Calculated properties

Within r2SCAN, cubic GaNiCoCr (space group F-43m) is found to have an interband part of Im ε(ω) at a photon energy of 0.5 eV of 33, an interband part of Im ε(ω) at a photon energy of 0.75 eV of 21, an interband part of Im ε(ω) at a photon energy of 1 eV of 22, an interband part of Im ε(ω) at a photon energy of 1.25 eV of 25, an interband part of Im ε(ω) at a photon energy of 1.5 eV of 20 and an interband part of Im ε(ω) at a photon energy of 2 eV of 33.

Within HSE06, monoclinic Ag2BaGeSe3S (space group Cm) is found to have an electronic dielectric constant of 6.42, a refractive index n of 2.53, a birefringence Δn of 0.251, a reflectivity below the band gap of 0.188 and a clamped-ion polarisability of 31.3 Å³ per formula unit.

Ca3Au4 (space group R-3) was studied in r2SCAN+rVV10, for the best-conducting or the mean polarisation (remark: above a zero of ε1 at 3.86 eV that is too damped to count), where its ħω_p of the lowest plasmon (most conductive polarisation or polarisation average) equals 10.94 eV.

P-type transport in orthorhombic ScLaO3 (space group Pnma) was studied in r2SCAN + spin-orbit coupling, where its maximum power factor divided by relaxation time at 300 K equals 16 ×10¹⁰ W/(m K² s) and its maximum power factor divided by relaxation time at 900 K equals 27 ×10¹⁰ W/(m K² s).

Within r2SCAN, Sc6Ru3Rh2 (space group Immm) is found to have a V/N of 18 Å3/atom.

A Co atom occupying a Ga lattice site in chalcopyrite GaAgS2 was studied in HSE06, where its (−/0) defect level above the top of the valence band equals 0.30 eV and its (−/0) defect level below the bottom of the conduction band equals 1.98 eV.

orthorhombic Tl2PbCuN6O12 (space group Fmmm) was studied in r2SCAN, where its μ_0M_s equals 0.038 T.

orthorhombic MoPaSc2O8 (space group Cmmm) was studied in r2SCAN, where its absolute value of the spin moment μ_S at the Mo site (SOC included) equals 0.47 μ_B.

C4H6Cl2N2OV (space group P-1) was studied in HSE06, where its calculated band gap equals 4.1 eV.

Within r2SCAN+U, rhombohedral Pu3AgCs2O12 (space group R-3m) is found to have an energy above the ground-state hull of 66 meV per atom and a mass density of 6.60 g/cc.

Within r2SCAN, orthorhombic Zn2Ag3Sr (space group Cmcm) is found to have a ρλ product along the least favorable axis of 27.3 ×10⁻¹⁶ Ω m².

Within r2SCAN, L12 SnNi3 (space group Pm-3m) is found to have a single-axis rms displacement u_rms (Ni, 0 K) of 0.042 angstrom and a single-axis rms displacement u_rms (Sn, 0 K) of 0.032 angstrom.